compound; symmetry; theory; remark; result
CaZnNiF6; P42nm; r²SCAN+U; -; "energy above the ground-state hull 45 meV per atom; calculated density 4.04 g/cm³"
ScNbN2; R-3m; DFT-r2SCAN; -; average volume per atom 10.9 A^3/atom
KTl2AsBr6; R-3; r²SCAN+rVV10; -; "effective mass of electrons in the (001) plane 1.3 m_e; m_e*[001] 0.83 m_e"
NdSmGa2O6; P21/m; DFT-r2SCAN; -; heat of formation -2.95 eV atom⁻¹
MoCu2; I4/mmm; DFT-PBEsol; -; bulk resistivity at room temperature 10.5 μΩ·cm
TiO(SO4); P212121; DFT-r2SCAN; -; net magnetization 0.00 μB per atom
Rb2LaPaTe4; P2/m; r²SCAN+rVV10; -; "V_zz at the La nucleus 1.68 ×10²¹ V/m²; asymmetry parameter η of the La EFG tensor 0.63; absolute value of eQV_zz/h at the lanthanum nucleus 8.39 MHz; highest-frequency La NQR line 1.72 MHz"
orthorhombic IrSi; -; DFT-r2SCAN; -; binding energy per atom relative to free atoms 6.61 eV atom⁻¹
Y5CuIn4; P4/mmm; DFT-r2SCAN; -; average volume per atom 25.3 A^3/atom
YIrCuGe2; I-4m2; DFT-r2SCAN; -; bulk modulus B_0 132 GPa
K2YBiS4; P2/m; HISS+SOC; doubtful; direction-averaged hole mass m_h (harmonic mean) 0.621 m_e
MgV2Ir3; P4/mmm; DFT-r2SCAN; -; "modulus of elasticity in shear 116 GPa; elastic modulus 294 GPa; Poisson ratio 0.27; calculated density 13.7 g/cm³; bulk modulus of elasticity 213 GPa; universal anisotropy 0.51"